DFT results

crystal & symmetry & method & result \\
\hline
Ba2SrGe12O27 & C2 & r2SCAN & electron occupation of the 5p subshell per barium atom 5.9; centre of gravity of the occupied Ba 5p states with respect to the top of the valence band -9.93 eV; electron occupation of the 4s subshell per germanium atom 0.6; centre of gravity of the occupied Ge 4s states with respect to the top of the valence band -7.16 eV; electron occupation of the 4p subshell per germanium atom 1.0; centre of gravity of the occupied Ge 4p states with respect to the top of the valence band -3.99 eV \\
C12H12CuN10O2 & #14 & r²SCAN+rVV10 & electron occupation of the 2p subshell per nitrogen atom 3.3; centre of gravity of the occupied N 2p states with respect to the top of the valence band -4.60 eV; electron occupation of the 1s subshell per hydrogen atom 0.6; centre of gravity of the occupied H 1s states with respect to the top of the valence band -6.43 eV \\
KMo2S4 & #3 & r2SCAN & electron occupation of the 3p subshell per potassium atom 6.0; centre of gravity of the occupied K 3p states with respect to the top of the valence band -14.39 eV; electron occupation of the 4d subshell per molybdenum atom 5.0; centre of gravity of the occupied Mo 4d states with respect to the top of the valence band -3.15 eV; electron occupation of the 3p subshell per sulfur atom 4.5; centre of gravity of the occupied S 3p states with respect to the top of the valence band -3.47 eV \\
germanium tetrahydride & #19 & r²SCAN+rVV10 & electron occupation of the 4s subshell per germanium atom 1.1; centre of gravity of the occupied Ge 4s states with respect to the top of the valence band -6.87 eV; electron occupation of the 4p subshell per germanium atom 2.6; centre of gravity of the occupied Ge 4p states with respect to the top of the valence band -0.85 eV; electron occupation of the 1s subshell per hydrogen atom 1.0; centre of gravity of the occupied H 1s states with respect to the top of the valence band -1.71 eV \\
Fe3Ni & I4/mmm & r2SCAN & electron occupation of the 3d subshell per iron atom 6.7; centre of gravity of the occupied Fe 3d states with respect to the Fermi energy -2.89 eV; electron occupation of the 3d subshell per nickel atom 8.8; centre of gravity of the occupied Ni 3d states with respect to the Fermi energy -2.48 eV \\
ScHfRuGa & #99 & r2SCAN & electron occupation of the 4s subshell per gallium atom 1.2; centre of gravity of the occupied Ga 4s states with respect to the Fermi energy -7.02 eV; electron occupation of the 4p subshell per gallium atom 2.4; centre of gravity of the occupied Ga 4p states with respect to the Fermi energy -2.94 eV \\
K2NbBr4F2 & #12 & r²SCAN+rVV10 & electron occupation of the 3p subshell per potassium atom 6.0; centre of gravity of the occupied K 3p states with respect to the top of the valence band -13.57 eV; electron occupation of the 4d subshell per niobium atom 3.0; centre of gravity of the occupied Nb 4d states with respect to the top of the valence band -3.88 eV; electron occupation of the 4p subshell per bromine atom 5.5; centre of gravity of the occupied Br 4p states with respect to the top of the valence band -2.90 eV \\
BaNi3Si2 & #194 & r2SCAN & electron occupation of the 5p subshell per barium atom 6.0; centre of gravity of the occupied Ba 5p states with respect to the Fermi energy -13.72 eV; electron occupation of the 3d subshell per nickel atom 8.9; centre of gravity of the occupied Ni 3d states with respect to the Fermi energy -2.18 eV; electron occupation of the 3p subshell per silicon atom 3.3; centre of gravity of the occupied Si 3p states with respect to the Fermi energy -3.51 eV \\
ZnPdTeO6 & P-31c & r2SCAN & electron occupation of the 5p subshell per tellurium atom 1.2; centre of gravity of the occupied Te 5p states with respect to the top of the valence band -5.80 eV; electron occupation of the 2p subshell per oxygen atom 5.0; centre of gravity of the occupied O 2p states with respect to the top of the valence band -3.12 eV \\
pentacopper silicide & #123 & r2SCAN & electron occupation of the 3d subshell per copper atom 9.8; centre of gravity of the occupied Cu 3d states with respect to the Fermi energy -3.33 eV; electron occupation of the 3p subshell per silicon atom 3.2; centre of gravity of the occupied Si 3p states with respect to the Fermi energy -5.48 eV \\
Ba2PdRuO6 & I4/m & r2SCAN & electron occupation of the 5p subshell per barium atom 5.9; centre of gravity of the occupied Ba 5p states with respect to the Fermi energy -11.31 eV; electron occupation of the 4d subshell per palladium atom 8.4; centre of gravity of the occupied Pd 4d states with respect to the Fermi energy -2.60 eV; electron occupation of the 4d subshell per ruthenium atom 5.5; centre of gravity of the occupied Ru 4d states with respect to the Fermi energy -4.67 eV \\
Sc2NiAuC & P4/mmm & r2SCAN & electron occupation of the 2p subshell per carbon atom 3.6; centre of gravity of the occupied C 2p states with respect to the Fermi energy -3.64 eV \\
MnAsO2At & P21/m & r2SCAN & electron occupation of the 2p subshell per oxygen atom 4.9; centre of gravity of the occupied O 2p states with respect to the top of the valence band -5.08 eV; electron occupation of the 6p subshell per astatine atom 5.4; centre of gravity of the occupied At 6p states with respect to the top of the valence band -2.17 eV \\
Ra2AgBr6 & P21/c & r²SCAN+rVV10 & electron occupation of the 4d subshell per silver atom 9.6; centre of gravity of the occupied Ag 4d states with respect to the top of the valence band -3.41 eV; electron occupation of the 4p subshell per bromine atom 5.6; centre of gravity of the occupied Br 4p states with respect to the top of the valence band -1.82 eV \\
ScRhGa & #189 & r2SCAN & electron occupation of the 4p subshell per gallium atom 2.2; centre of gravity of the occupied Ga 4p states with respect to the Fermi energy -2.96 eV \\
Ba6Ag2Zn & Fmmm & r²SCAN+rVV10 & electron occupation of the 5p subshell per barium atom 6.0; centre of gravity of the occupied Ba 5p states with respect to the Fermi energy -14.41 eV; electron occupation of the 4d subshell per silver atom 9.9; centre of gravity of the occupied Ag 4d states with respect to the Fermi energy -4.85 eV; electron occupation of the 3d subshell per zinc atom 10; centre of gravity of the occupied Zn 3d states with respect to the Fermi energy -7.15 eV \\
Sr3Rh4Pb13 & #223 & r2SCAN & electron occupation of the 4d subshell per rhodium atom 8.5; centre of gravity of the occupied Rh 4d states with respect to the Fermi energy -2.22 eV; electron occupation of the 6s subshell per lead atom 1.7; centre of gravity of the occupied Pb 6s states with respect to the Fermi energy -8.53 eV; electron occupation of the 6p subshell per lead atom 2.5; centre of gravity of the occupied Pb 6p states with respect to the Fermi energy -2.47 eV \\
Cs3RbK4Cl8 & #166 & r²SCAN+rVV10 & electron occupation of the 5p subshell per cesium atom 6.0; centre of gravity of the occupied Cs 5p states with respect to the top of the valence band -5.85 eV; electron occupation of the 4p subshell per rubidium atom 6.0; centre of gravity of the occupied Rb 4p states with respect to the top of the valence band -8.51 eV; electron occupation of the 3p subshell per potassium atom 6.0; centre of gravity of the occupied K 3p states with respect to the top of the valence band -10.85 eV \\
VRu4Ga3 & #139 & r2SCAN & electron occupation of the 4p subshell per gallium atom 2.1; centre of gravity of the occupied Ga 4p states with respect to the Fermi energy -3.85 eV \\
NaAc2PaSe6 & R3 & r²SCAN+rVV10 & electron occupation of the 4p subshell per selenium atom 4.5; centre of gravity of the occupied Se 4p states with respect to the top of the valence band -1.29 eV \\
ZnSnP2O7 & P-1 & r2SCAN & electron occupation of the 3d subshell per zinc atom 9.9; centre of gravity of the occupied Zn 3d states with respect to the top of the valence band -5.43 eV; electron occupation of the 5s subshell per tin atom 1.7; centre of gravity of the occupied Sn 5s states with respect to the top of the valence band -3.48 eV; electron occupation of the 5p subshell per tin atom 1.1; centre of gravity of the occupied Sn 5p states with respect to the top of the valence band -4.02 eV \\
MnMo2Se4S2 & #9 & r²SCAN+rVV10 & electron occupation of the 3p subshell per sulfur atom 4.5; centre of gravity of the occupied S 3p states with respect to the top of the valence band -3.84 eV \\
Sr2Pd3AgZn4 & P-4m2 & r2SCAN & electron occupation of the 4d subshell per palladium atom 9.7; centre of gravity of the occupied Pd 4d states with respect to the Fermi energy -3.04 eV; electron occupation of the 4d subshell per silver atom 9.9; centre of gravity of the occupied Ag 4d states with respect to the Fermi energy -5.30 eV; electron occupation of the 3d subshell per zinc atom 10; centre of gravity of the occupied Zn 3d states with respect to the Fermi energy -7.40 eV \\
Ti2Nb3Mo4 & #164 & r2SCAN & electron occupation of the 3d subshell per titanium atom 2.8; centre of gravity of the occupied Ti 3d states with respect to the Fermi energy -1.45 eV; electron occupation of the 4d subshell per niobium atom 4.3; centre of gravity of the occupied Nb 4d states with respect to the Fermi energy -1.96 eV; electron occupation of the 4d subshell per molybdenum atom 5.3; centre of gravity of the occupied Mo 4d states with respect to the Fermi energy -1.86 eV \\